Simulation summary

According to PBEsol, VW2CN2 [Amm2] has a unit cell volume of 115.8 Å³, a number of atoms in the cell of 12 and a volume per atom of 9.653 Å³.